Calculated properties

crystal & symmetry & method & result \\
\hline
RaSrLaBiO$_{6}$ & P$\bar{1}$ & DFT (r2SCAN) & unit cell volume 336.6 Å³; number of atoms in the cell 20; volume per atom 16.83 Å³ \\
Hf$_{2}$NbC$_{2}$N & P3m1 & PET-MAD-S 1.6 (machine-learned potential) & unit cell volume (Z = 1) 71.11 Å³ \\